DFT results

Cs4AuHCl2 in P2/m by optB86b-vdW (remark: doubtful) -> hole effective mass (harmonic mean over directions) 4.202 m0
TiTl₃Sb₃S₈ in R3̄m by DFT-HSE06 -> computed minimum direct energy gap 0.91 eV, computed Eg (with SOC) 0.53 eV, computed min. direct gap (incl. SOC) 0.76 eV